Calculations on Ca2ZnCdP2 in P2/m (2 + 2 superlattice) with HSE06 yield an avg. distance from Zn to its 4 NNs of 2.618 Å and an avg. distance from Cd to its 4 NNs of 2.684 Å.